compound & symmetry & system & functional & result \\
\hline
Al$_9$Pd$_2$Y & I4$_1$/amd & - & r²SCAN & colour CIELAB (L*) 85; colour CIELAB (a*) 2; colour CIELAB (b*) 0.00; colour CIELAB (C*) 2 \\
Cd6Te5S & P3m1 & - & r²SCAN & electronic permittivity by r2SCAN 7.33 \\
ordered Ta$_{1.5}$Nb$_{0.5}$Mo & P4/mmm & - & r²SCAN & theoretical band gap 0.00 eV \\
inverse perovskite SnSr$_3$O & - & - & N12 & formation energy -1.40 eV per atom \\
In$_2$Se$_5$ & P1 & Bi substituting for Se (Bi$_{Se}$) (site 4 of 5), sublattice concentration 1/20 & r2SCAN+D3(BJ) & substitution energy 0.82 eV \\
Sr$_2$NaIO$_6$ & P2$_1$/c & conduction-band electrons & HSE06 with spin–orbit coupling & Seebeck coefficient at 300 K (doping 1e+18 per cm³) -422 μV/K; Seebeck coefficient at 300 K (doping 1e+19 per cm³) -231 μV/K; Seebeck coefficient at 300 K (doping 1e+20 per cm³) -79 μV/K \\
W$_2$NbSe$_4$S$_2$ & R3m & - & r2SCAN+rVV10 & mean Bader basin volume (Nb) 12.5 Å³; mean Bader basin volume (W) 14.3 Å³; mean Bader basin volume (Se) 23.8 Å³; mean Bader basin volume (S) 23.2 Å³ \\
Bi$_3$ScSe$_4$Te$_2$ & Cm & - & r2SCAN+D3(BJ) & formation energy -0.71 eV per atom \\